Pb4SnSe5 in R-3m, No. 166 was studied in PET-OMAD-S (machine-learned potential), where its unit cell volume (hexagonal axes, Z = 3) equals 840.6 Å³.
PtAl7 in Fmmm, No. 69 was studied in PET-OMat-S (machine-learned potential), where its unit cell volume equals 504.2 Å³ and its number of formula units Z equals 4.